Calculated properties

At the r²SCAN+rVV10 with HSE06 band edges level, the F$_{Te}$ defect in ordered Cd$_{0.8}$Zn$_{0.2}$Te (R3m, #160) (crystallographic site 3a located at 0, 0, 0.15) shows a charge-state transition level (+1/−1) referenced to the VBM of 1.22 eV and a charge-state transition level (+1/−1) under the CBM of 0.35 eV.
At the HSE06 level, As vacancy in Ga4Sb3As (P-43m) (remark: further charges may be stable) shows a charge-state transition level (+1/−1) referenced to the VBM of 0.42 eV and a charge-state transition level (+1/−1) under the CBM of 0.05 eV.
At the r²SCAN with HSE06 band edges level, Bi vacancy in BiRhS (P213) (remark: further charges may be stable) shows a charge-state transition level (+2/+1) referenced to the VBM of 0.23 eV, a charge-state transition level (+2/+1) under the CBM of 0.71 eV, a charge-state transition level (+1/0) referenced to the VBM of 0.59 eV and a charge-state transition level (+1/0) under the CBM of 0.34 eV.
At the r²SCAN with HSE06 band edges level, Sr on Zr's site in SrZrO3 (Pnma) (remark: further charges may be stable) shows a charge-state transition level (−1/−2) referenced to the VBM of 1.32 eV and a charge-state transition level (−1/−2) under the CBM of 3.99 eV.
At the r²SCAN+rVV10 with HSE06 band edges level, the Cr$_{Sn}$ defect in Ag$_2$CdSnS$_4$ (Pc, #7) shows a charge-state transition level (+1/0) referenced to the VBM of 0.30 eV, a charge-state transition level (+1/0) under the CBM of 1.29 eV, a charge-state transition level (0/−1) referenced to the VBM of 1.48 eV and a charge-state transition level (0/−1) under the CBM of 0.10 eV.
At the r²SCAN with HSE06 band edges level, Zn on La's site in LaZn3As3 (Pnma) shows a charge-state transition level (0/−1) referenced to the VBM of 0.01 eV and a charge-state transition level (0/−1) under the CBM of 0.44 eV.
According to PBE0, the (Mg$_{B}$ + H$_{i}$) complex in BN (F$\bar{4}$3m, #216) has a charge-state transition level (+1/0) referenced to the VBM of 0.35 eV and a charge-state transition level (0/−2) referenced to the VBM of 5.17 eV.
According to HSE06, the Cu$_{i}$ defect in o-P$_2$O$_5$ has a charge-state transition level (+2/+1) referenced to the VBM of 2.14 eV, a charge-state transition level (+2/+1) under the CBM of 5.48 eV, a charge-state transition level (+1/−1) referenced to the VBM of 5.18 eV and a charge-state transition level (+1/−1) under the CBM of 2.44 eV.